Computed values

Ba3InGa3 (C2/m); r²SCAN; mean Bader charge (Ba): 1.11 e; mean Bader charge (In): -0.51 e; mean Bader charge (Ga): -0.94 e
CuNbO3 (P21/c), +1.6% biaxial strain in the (100) plane; r²SCAN; lattice constant a: 5.526 Å; lattice constant b: 5.209 Å; lattice constant c: 7.812 Å; density: 6.076 g/cm³; mean distance to the nearest neighbour: 1.928 Å; strain normal to the (100) plane: -2.214 %
Tm4Rh7Ge6 (Im-3m); r²SCAN; formation energy: -1.04 eV/atom
KAuNpS3 (Cmcm, no. 63); r2SCAN+rVV10; volume: 24.2 Å³/atom
C22H12S4 (P-1, no. 2); r2SCAN+rVV10; energy above hull: 175 meV/atom; cohesive energy: 5.45 eV/atom; density: 1.65 g/cm³
Y2AuGa3 (Cm, no. 8); r²SCAN; magnetic moment: 0.07 μB/atom
C14H13AuClN3 (P-1, no. 2); r2SCAN+rVV10; field gradient Vzz (Cl): 15.2 ×10²¹ V/m²; field gradient's asymmetry (Cl): 0.04; quadrupole coupling size (Cl): 30.1 MHz; highest NQR line (Cl): 15.0 MHz
LuZnBe(PO4)F4 (Cm, no. 8); r²SCAN; formation energy: -3.09 eV/atom
MgZr6O12 (R-3, no. 148); r²SCAN; electrons per atom (filled shells, Zr 4d): 1.9; band centre from the Fermi level (filled shells, Zr 4d): -6.69 eV; electrons per atom (filled shells, O 2p): 5.0; band centre from the Fermi level (filled shells, O 2p): -6.46 eV
GaTeCl (Pnnm, no. 58), v_Ga, growth conditions most conducive to defect formation; r2SCAN+rVV10 with HSE06 band edges (remark: further charges may be stable); formation energy with Fermi level in mid gap: 1.88 eV
Ba3Zn2Sn7 (Cmmm, no. 65); r²SCAN; states at the Fermi level per eV per atom of its element (Ba 5d): 0.33; states at the Fermi level per eV per atom of its element (Zn 3d): 0.013; states at the Fermi level per eV per atom of its element (Sn 5s): 0.045; states at the Fermi level per eV per atom of its element (Sn 5p): 0.39
Ti4MoFe3 (P4/mmm, no. 123); r²SCAN; wavelength (dip in reflectance): 480 nm; reflectance (dip in reflectance): 57 %
ordered Ta0.25Nb0.75Ir (Pmma, no. 51); r²SCAN; absorption of a small sphere in water (400 to 700 nm): 10 μm²/μm³; absorption of a small sphere in water (700 to 1350 nm): 4.7 μm²/μm³
LiPb2PdO6 (P21/c, no. 14); r²SCAN; interband ε2 (0.5 eV): 12; interband ε2 (0.75 eV): 6.8; interband ε2 (1 eV): 2.6; interband ε2 (1.25 eV): 2.4; interband ε2 (1.5 eV): 2.5; interband ε2 (2 eV): 3.2
K2Tl3InBr6 (C2, no. 5), (001)-plane biaxial strain: +1%; HSE; computed band gap: 3.23 eV
SmOs4B4 (P42/n); r²SCAN; resistivity times mean free path along worst axis: 20.7 ×10⁻¹⁶ Ω m²